DFT results

r²SCAN with HSE06 band edges predicts that antisite Sn on the Si sublattice (SnSi) in SnSrSi$_3$O$_9$ in #188 has a number of unpaired electrons in the 0 charge state of 0.00, a number of unpaired electrons in the -1 charge state of 1 and a number of unpaired electrons in the -2 charge state of 0.00.
DFT-r2SCAN predicts that Mg5In6Al in Immm has a D(E$_F$) of 0.36 per eV per atom.